Computed values

| compound | space group | system | functional | result |
|---|---|---|---|---|
| MnBi<sub>2</sub>Te<sub>4</sub> (manganese bismuth telluride) | - | 2D sheet | rSCAN | max. atomic spin moment m<sub>s</sub> 4.331 μB |
| Ce3Sc2Zr2Cu3 | P4/mmm | - | PBE | formation energy -0.13 eV per atom |